DFT results

DFT-PBEsol run on orthorhombic InAl3P4 (Amm2) finished: unit cell volume = 345.4 Å³, number of atoms in the cell = 16
DFT (r2SCAN) run on PdPt3Ni6 (Pm) finished: unit cell volume (Z = 1) = 127.1 Å³
MACE-MPA-0 (machine-learned potential) run on Nb4InSiC2 (P-6m2) finished: unit cell volume (Z = 1) = 120.6 Å³
DFT-PBE run on hexagonal RhPdAs (P-62m) finished: unit cell volume (9 atoms) = 136.6 Å³, volume per atom = 15.18 Å³
DFT-PBE run on ZrSi2C3 (P63mc) finished: unit cell volume (12 atoms) = 148.7 Å³
SevenNet-l3i5 (machine-learned potential) run on MoIr (P-6m2) finished: unit cell volume = 30.15 Å³, number of formula units Z = 1
BEEF-vdW run on orthorhombic MnFe3Co3Pt (Pmm2) finished: unit cell volume = 99.31 Å³, number of formula units Z = 1
r2SCAN+rVV10 run on monoclinic RuReCl7 (C2) finished: unit cell volume (36 atoms) = 930.6 Å³
DFT (r2SCAN) run on orthorhombic Ga4PSb3 (Pmm2) finished: unit cell volume = 211.7 Å³, number of formula units Z = 1, volume per atom = 26.46 Å³
DFT (r2SCAN) run on triclinic KMnTiSe3 (P-1) finished: unit cell volume (Z = 4) = 589.7 Å³
DFT (LDA) run on orthorhombic Y2ScGaN4 (Cmmm) finished: unit cell volume (16 atoms) = 196.4 Å³
PBE+U run on orthorhombic SrGdAgGe3 (Fddd) finished: unit cell volume = 2286 Å³, number of formula units Z = 16